DFT results

Calculations on a Ca$_{2}$CoO$_{6}$W(010) slab (P2$_{1}$/c, No. 14) (O-terminated, with O beneath, from the bulk band edges) with r2SCAN+U yield a surface EA of 3.47 eV.
Calculations on the (010) surface of Cu2InAlSe3S (P1) (ending in Cu over Se, from the bulk band edges) with HSE06 yield a surface EA of 4.23 eV.
With HSE06, we obtain for a Ca$_{2}$MnO$_{6}$Ta(010) slab (P2$_{1}$/m, No. 11) (terminated by 2 O, with MnTa beneath, from the bulk band edges) a surface EA of 3.70 eV.
With r2SCAN, we obtain for a Bi$_{3}$O$_{7}$Ta(110) slab (C222$_{1}$, No. 20) (terminated by a half-occupied layer of O, with Bi, Bi, a half-occupied layer of O and O beneath, from the bulk band edges) a surface EA of 2.41 eV.